Computed values

CdVO3 (Cmcm), temperature: 300 / Boltzmann equation in r2SCAN+U / mean relative phonon linewidth at 300 K (r2SCAN+U) 5.5 % / relative contribution of phonon coherences to the lattice thermal conductivity at 300 K (BTE, r2SCAN+U) 8.79 %
Mn1 Ni18 O20 (#139) / Boltzmann equation in r2SCAN+U / mean relative phonon linewidth at 300 K (r2SCAN+U) 1.4 %